Calculated properties

crystal & space group & system & measured & theory & remark & result \\
\hline
wurtzite GaAs & - & - & GaAs (F-43m): static permittivity 12.9 (at 10 GHz) & r²SCAN & - & average static dielectric constant 12.9; mean polar phonon frequency 36 meV; mean phonon energy 22 meV \\
I4/mmm In(110) on Fm-3m Rh(100), fit 3 & - & - & - & r2SCAN+rVV10 & - & work of separation W$_{sep}$ 3.53 J/m²; closest atomic contact across the interface 2.64 Å; work function difference (film minus the substrate) -1.10 eV \\
CsYbS$_2$ & R-3m, rhombohedral & - & - & r2SCAN+rVV10 & - & root-mean-square displacement of Cs along one axis at 0 K 0.046 Å; root-mean-square displacement of Yb along one axis at 0 K 0.034 Å; root-mean-square displacement of S along one axis at 0 K 0.052 Å \\
Li$_4$(OH)$_3$Br & P2$_1$/m, monoclinic & - & - & G0W0@r2SCAN & - & theoretical minimum direct gap minus fundamental gap from G0W0, excluding exciton binding 0.00 eV \\
RaAgSF & P4/nmm, tetragonal & - & - & GGA-PBEsol & - & direction-averaged hole mass m$_h$ (harmonic mean) 0.657 m₀; G$_{Hill}$ 25.93 GPa; E$_{VRH}$ 67.85 GPa; elastic stiffness coefficient c$_{11}$ 101.8 GPa; elastic stiffness coefficient c$_{12}$ 32.99 GPa \\
BaAuIn$_2$Ga & Imm2, orthorhombic & - & - & r²SCAN & - & K$_0$ 54 GPa \\
Zr$_5$Cr & P4/mmm, tetragonal & - & - & r2SCAN with spin–orbit coupling & - & MAE/V 0.24 MJ/m³; magnetocrystalline energy 0.20 meV per magnetic atom \\
Ti$_2$WPd & P4/mmm, tetragonal & - & - & r²SCAN & - & density of states at the Fermi energy including spin-orbit interaction 0.65 per eV per atom \\
CuMgPdF6 & P42nm & - & - & r²SCAN & - & formation energy relative to the convex hull 39 meV per atom; E$_{coh}$ per atom 3.99 eV/atom; mass density 4.74 g/cm^3 \\
Pt4Ge3Si & Pm & - & - & r²SCAN & - & modulus of rigidity 63.6 GPa; tensile modulus 169 GPa; Poisson's coefficient ν 0.33; mass density 13.2 g/cm^3; B 164 GPa; universal anisotropy index A^U 0.30 \\
Cu$_2$O & Pn-3m, cubic & N$_{O}$ & - & HSE & - & transition level ε(+/0) measured from the VBM 0.04 eV; transition level ε(+/0) measured down from the CBM 1.99 eV; transition level ε(0/-) measured from the VBM 0.62 eV; transition level ε(0/-) measured down from the CBM 1.41 eV \\
Sr$_6$Y$_2$Al$_4$O$_{15}$ & C2, monoclinic & mobile holes (h⁺) & - & r2SCAN with spin–orbit coupling & The holes are so heavy that they may hop rather than move in bands, which the calculation assumes & peak relaxation-time-normalized power factor at 300 K 3.8 ×10¹⁰ W/(m K² s); peak relaxation-time-normalized power factor at 600 K 4.9 ×10¹⁰ W/(m K² s); peak relaxation-time-normalized power factor at 900 K 5.2 ×10¹⁰ W/(m K² s) \\
CuWNO$_6$ & P1, triclinic & - & - & r2SCAN+rVV10 & - & formation energy from the elements -1.24 eV/atom \\
W$_2$NiAl$_3$ & R-3m, rhombohedral & uniaxial [0001] strain of -1.5% & - & GGA-PBEsol & - & electronic density of states near the Fermi level (within about 0.2 eV) 0.404 states/eV per atom; strain energy per atom 4.107 meV per atom; uniaxial tensile stress (negative in compression) -6.542 GPa \\
Mg$_6$Ag$_5$Ge & P2/m, monoclinic & - & - & r²SCAN & - & CIE 1976 lightness 91; a* coordinate in CIELAB color space 0.00; CIE b* 1; chroma in the CIE L*a*b* colour space 1 \\
Ti8Pd2CoCu & C2/m & - & - & GGA-PBEsol & doubtful: it relaxed to a cell whose proportions differ from the given one's by over 8% & cell volume per atom 15.0 Å³ per atom \\
CuGaRhO4 & P4122 & - & - & HSE & - & theoretical E$_g$ (direct) 1.66 eV \\
BaNb4O5F & P4/mmm & - & - & r²SCAN & - & cell volume per atom 13.3 Å³ per atom \\
ordered SrSe$_{0.25}$S$_{0.75}$ & Pm-3m, cubic & - & - & r2SCAN+rVV10 & - & modulus of rigidity 34.7 GPa; tensile modulus 85.2 GPa; Poisson's coefficient ν 0.23; mass density 3.89 g/cm^3; B 52.2 GPa; universal anisotropy index A^U 0.59 \\
KH$_2$PO$_4$ & P2$_1$/c, monoclinic & - & - & r²SCAN & - & 2p orbital population per O atom (occupied states) 5.1; oxygen 2p band centre (filled states only, valence band top at zero) -2.53 eV \\
InAl7N8 & Cm & neutral N interstitial, 32-atom cell & - & HSE & doubtful & theoretical largest gap near E$_F$ 2.004 eV \\
La$_3$Fe$_2$Sn$_4$ & C2/m, monoclinic & - & - & r²SCAN & - & theoretical fundamental gap including spin–orbit effects 0.00 eV \\
K5Ti3F14 & P4/mnc & - & - & r2SCAN+U shifted to the HSE06 gap & - & direct absorption edge (α = 1 μm⁻¹) 3.15 eV; theoretical onset–gap separation (E$_{onset}$ − E$_{gap}$) 0.00 eV; direct absorption edge (α = 10 μm⁻¹) 3.16 eV; absorption coefficient at 589 nm from direct transitions 0.00 per μm; photovoltaic efficiency limit of a 0.5 μm film from direct optical transitions 1.2 % \\
PdPt$_2$Bi$_2$ & R-3m, rhombohedral & - & - & r²SCAN & - & minimum optical phonon frequency ω$_{min}$ at the Γ point (imaginary modes negative) 75.43 cm⁻¹ \\